Task: estimate the r2SCAN+rVV10 result for Ga2BaGeSe6 in P1, triclinic.
Answer: 50 K vibrational entropy 67 J/(mol K), 100 K vibrational entropy 161 J/(mol K), 200 K vibrational entropy 299 J/(mol K), 298 K vibrational entropy 391 J/(mol K), 600 K vibrational entropy 560 J/(mol K) and 1000 K vibrational entropy 687 J/(mol K)